r2SCAN predicts that KCaP₃O₉ in #62 has an energy separation ΔE to the next valence band of 0.00 eV. r2SCAN predicts that Ag4ZrS4 in I-42m has an energy separation ΔE to the next valence band of 0.06 eV. r2SCAN gives Li₃CrO₄Cl in #129 an energy separation ΔE to the next valence band of 0.00 eV. r2SCAN predicts that Na₄CrO₅ in #79 has an energy separation ΔE to the next valence band of 0.72 eV. r2SCAN gives BaBiBO₄ in #11 an energy separation ΔE to the next valence band of 0.23 eV. r2SCAN predicts that MgTiRhIn in F-43m has an energy separation ΔE to the next valence band of 0.00 eV. r2SCAN+rVV10 predicts that Tl₂ZnCl₄ in #11 has an energy separation ΔE to the next valence band of 0.04 eV. r2SCAN+rVV10 gives C5H8FNO2 in P212121 an energy separation ΔE to the next valence band of 0.00 eV. r2SCAN predicts that Ag₆SeSF₂ in #1 has an energy separation ΔE to the next valence band of 0.50 eV. r2SCAN gives BaSr7Ti8O24 in Pm-3m an energy separation ΔE to the next valence band of 0.00 eV. r2SCAN+rVV10 predicts that C22H18O6 in C2 has an energy separation ΔE to the next valence band of 0.22 eV. r2SCAN+rVV10 predicts that Nb₃TeCl₇ in #164 has an energy separation ΔE to the next valence band of 0.00 eV. r2SCAN+rVV10 predicts that Ag2SnTe2Se in Cmc21 has an energy separation ΔE to the next valence band of 0.05 eV. r2SCAN+rVV10 predicts that Tl₃TmBi₂Se₆ in #12 has an energy separation ΔE to the next valence band of 0.77 eV. r2SCAN+rVV10 predicts that C₁₄H₁₂O₅ in #2 has an energy separation ΔE to the next valence band of 0.33 eV. r2SCAN+rVV10 gives NaTl₄Cl₅ in #12 an energy separation ΔE to the next valence band of 0.16 eV. r2SCAN+rVV10 gives Y₂O₂IBr in #99 an energy separation ΔE to the next valence band of 0.68 eV. r2SCAN+rVV10 gives CsKSiSe₂S in #12 an energy separation ΔE to the next valence band of 0.00 eV. r2SCAN gives Prussian blue analogue CdPd(CN)₆ an energy separation ΔE to the next valence band of 0.00 eV. r2SCAN gives AgSiP in #160 an energy separation ΔE to the next valence band of 0.89 eV. r2SCAN predicts that AgBiS₂ in #15 has an energy separation ΔE to the next valence band of 0.00 eV.